Simulation summary

According to DFT-r2SCAN, cubic Ba4Au3Ge20 (barium gold germanide) (Pm-3n, #223) has a Ba 5d projected DOS at the Fermi level (states/eV per Ba atom) of 0.19, an Au 5d projected DOS at the Fermi level (states/eV per Au atom) of 0.17, a Ge 4s projected DOS at the Fermi level (states/eV per Ge atom) of 0.042 and a Ge 4p projected DOS at the Fermi level (states/eV per Ge atom) of 0.26.